Q: What does DFT (LDA) give for Pb4GeSe4Te (R3m) (remark: doubtful: it includes the strain energy of another functional's geometry)?
A: The formation energy is -0.4 eV/atom.

Task: estimate the r2SCAN+rVV10 result for Fm-3m KCl(100) on R-3m LiRhO2(0001).
Answer: work of separation 0.517 J/m², shortest distance across 2.27 Å and interface dipole 1.07 eV

Task: estimate the hybrid DFT (HSE06) result for Y[B(OH)4](SO4)·2H2O (No. 2).
Answer: calculated band gap 7.5 eV

Q: What does DFT (r2SCAN) give for Pr2Fe2O3Se2 (I4/mmm) (remark: 4f levels left out)?
A: The energy above hull is 43 meV/atom, the density is 6.48 g/cm³ and the net moment without 4f moments is 0.00 μB per formula unit.

Q: What does DFT (r2SCAN) give for La5Ga2Al (I4/mcm)?
A: The resistivity times mean free path along worst axis is 51.2 ×10⁻¹⁶ Ω m² and the spin polarisation of current is 6 %.

Q: What does DFT (r2SCAN) give for Ba3PbCl4F4 (No. 99)?
A: The mean electron effective mass is 0.92 m_e.

Task: estimate the r2SCAN+rVV10 result for Fm-3m TaC(100) on I41/amd YSi2(001).
Answer: work of separation 1.43 J/m², shortest distance across 1.90 Å and contact potential -0.97 eV

Task: estimate the DFT (r2SCAN) result for V2MoMnB4 (No. 25).
Answer: plasma frequency 2.66 eV, rms Fermi velocity 2.79 ×10⁵ m/s, resistivity times mean free path 20.9 ×10⁻¹⁶ Ω m², lowest plasma frequency 1.83 eV, highest plasma frequency 3.26 eV and resistivity times mean free path along best axis 13.8 ×10⁻¹⁶ Ω m²

Task: estimate the DFT (r2SCAN) result for K24Ir8O33 (No. 38) (remark: the magnetic order is undecided).
Answer: net magnetic moment 0.1 μB/atom

Q: What does r2SCAN+rVV10 give for Ba2ScCl7 (No. 4)?
A: The mean electron effective mass is 4.30 m_e.

Task: estimate the r2SCAN+rVV10 with HSE06 band edges result for V_Se in Mg4SnSe6 (No. 9) (4a site, fractional coordinates 0.12, 0.27, 0.29, growth limit where the defect forms most readily) (remark: further charges may be stable).
Answer: formation energy with Fermi level at valence band top (charge +2) -0.48 eV, formation energy with Fermi level at valence band top (charge +1) 0.20 eV and formation energy with Fermi level at valence band top (charge 0) 0.82 eV

Q: What does hybrid DFT (HSE06) give for Cu as an interstitial at the interface of GaP on Si(001) (1.69×10¹⁴ per cm²)?
A: The segregation energy (from the interior of Si) is 0.01 eV, the segregation energy (from the interior of GaP) is -0.68 eV and the partition energy (inside GaP less inside Si) is 0.69 eV.

Task: estimate the MS2 result for La3Ni (No. 62).
Answer: lattice constant a 7.063 Å, lattice constant b 10.091 Å and lattice constant c 6.526 Å

Q: What does HSE06 + spin-orbit coupling give for the interface of ZnxMg1−xSe (x = 0.9375) with GaAs1−xSbx (x = 0.0625) grown on GaAs0.9375Sb0.0625(110)?
A: The hole barrier from the first layer into the second is -1.118 eV, the calculated first layer's gap is 2.342 eV and the calculated second layer's gap is 1.107 eV.

Q: What does r2SCAN + spin-orbit coupling give for Ag2ZnSnTe2S2 (No. 42) (remark: The undoped crystal's own electrons and holes change the coefficient by 10 μV/K or more up to 10²⁰ per cm³ at 300 K, up to 10²⁰ at 600 K and up to 10²⁰ at 900 K, and the second set's often at heavier doping and lower temperature too. Those values hang on the overlap, and on giving electrons and holes the same relaxation time. r2SCAN can close a real gap. HSE06 gives these bands a gap of 0.24 eV)?
A: The undoped Seebeck coefficient (a, 300 K) is 102 μV/K, the undoped Seebeck coefficient (a, 600 K) is 134 μV/K, the undoped Seebeck coefficient (a, 900 K) is 136 μV/K, the undoped Seebeck coefficient (b, 300 K) is -64 μV/K, the undoped Seebeck coefficient (b, 600 K) is -129 μV/K and the undoped Seebeck coefficient (b, 900 K) is -164 μV/K.

Q: What does rVV10 give for Ge2RuNbO6 (No. 146)?
A: The lowest optical phonon at the zone centre (negative if imaginary) is -157.8 cm⁻¹.